Computed values

MoNb$_{2}$Rh [P4/mmm] | r2SCAN | formation energy relative to the convex hull: 25 meV per atom | atomisation energy per atom: 6.26 eV atom⁻¹ | DOS(E$_{F}$): 0.78 per eV per atom | bare Sommerfeld coefficient: 7.32 mJ/(mol K²) | ρ: 9.78 g cm⁻³